Simulation summary

PBEsol gives K2S3 [Cmc21, no. 36] (under uniaxial strain of +1.6% in the [100] direction) a theoretical lowest direct band-gap energy E_dir of 1.315 eV.
r2SCAN predicts that Yb5Pd2 [C2/c, no. 15] has a ρλ along the worst axis of 43.2 ×10⁻¹⁶ Ω m².
r2SCAN predicts that pyrochlore Ca2Sb2O7 (at T = 300 K) has a median phonon mean free path for heat conduction of 68 nm, a median velocity of the phonons responsible for heat conduction of 3.9 km s⁻¹ and a median phonon lifetime (heat-carrying modes) of 13 ps.
r²SCAN with HSE06 band edges predicts that interstitial S (S_i) in Na6MgS4 [P63mc, no. 186] (at the defect's most favorable μ limit) has a formation energy (charge +2, Fermi level at VBM) of -0.10 eV, a formation energy (charge +1, Fermi level at VBM) of 0.15 eV, a formation energy (charge 0, Fermi level at VBM) of 0.73 eV, a formation energy (charge -1, Fermi level at VBM) of 3.25 eV and a formation energy (charge -2, Fermi level at VBM) of 5.81 eV.
r²SCAN shifted to the HSE06 gap gives LaC2BrO6 [C2/c] a refractive index n along [010] at λ = 589 nm of 1.68, an index of refraction at 589 nm along a principal axis tilted 17° from a of 1.70 and a n(589 nm) at 52° from c of 2.12.
r²SCAN+rVV10 gives K2Sn2Se5 [C2/c, no. 15] a phonon cutoff frequency of 254 cm-1, a frequency of the uppermost LO branch as q → 0 of 254 cm-1, a DOS-weighted average phonon frequency ω_av of 124 cm-1, a Debye characteristic temperature from the first moment of the phonon spectrum of 237 K, a widest gap in the phonon density of states of 18 cm-1 and an E_ZPE of 23.0 meV per atom.
r²SCAN+rVV10 predicts that YF3(101) deposited on CaF2(111) has a work of separation per unit area of 0.816 J/m2, a minimum atom–atom distance between film and substrate of 2.21 angstrom and an interface dipole (ID) of 0.553 eV.
r2SCAN gives Al2BiSb [I-42d, no. 122] a r2SCAN+rVV10 band gap at 300 K of 0.94 eV.